DFT results

DD-RSH-CAM predicts that CdB2O4 in I4/m (-3.6% uniaxial strain along [001], other dimensions held) has a calculated Eg^dir of 7.023 eV.

r2SCAN+rVV10 gives 51.4HfO2·21.5Ta2O5·17.4Al2O3·9.7ZrO2 glass (remark: a learned potential made the glass) an ε∞ of 3.92 and a relative permittivity εr (static) of 15.7.